- Cu3Mo2Cl9 (space group Cm): r²SCAN volume of the unit cell (Z = 2) 638.7 Å³
- SnF4 (space group I4/mmm): PBE+D3(BJ) volume of the unit cell (Z = 2) 138.1 Å³
- tetragonal LiCuPbN2 (space group P-4m2): GGA-PBE volume of the unit cell (5 atoms) 68.27 Å³, volume per atom 13.65 Å³
- rhombohedral MgZnTeSe (space group R3m): HSE volume of the unit cell (hexagonal axes, 36 atoms) 1000 Å³, volume per atom 27.78 Å³
- trigonal H2CdO2 (space group P3m1): r2SCAN+D4 volume of the unit cell (Z = 1) 51.45 Å³
- monoclinic CaCdSi2O6 (space group C2/c): GGA-PBEsol volume of the unit cell (Z = 4) 486.2 Å³, volume per atom 12.15 Å³
- monoclinic Sc6Zr2N (space group C2/c): r²SCAN volume of the unit cell 780.5 Å³, number of formula units Z 4, volume per atom 21.68 Å³
- WO3 (space group Im-3): HISS (remark: doubtful) volume of the unit cell (Z = 8) 426.9 Å³, volume per atom 13.34 Å³
- monoclinic Li2Fe5O8 (space group C2/m): r²SCAN volume of the unit cell (30 atoms) 297.9 Å³
- RbCN (space group Pmmn): r2SCAN+D4 volume of the unit cell 156.9 Å³, number of atoms in the cell 6
- SnSSe (space group Pmn21): HSE06+D3 volume of the unit cell 301.1 Å³, number of atoms in the cell 12
- orthorhombic Tl4BaS7 (space group Pmn21): r²SCAN volume of the unit cell 672.2 Å³, number of formula units Z 2